First-principles data

Te in place of Si at the interface of C49-TiSi2(131) on Si(111), 0.65×10¹⁴ per cm² | DFT (r2SCAN) (remark: the reference site may not be converged; an idealized interface; this method failed its lab check) | segregation energy (from the interior of Si): -2.23 eV | segregation energy (from the interior of C49-TiSi2): -2.36 eV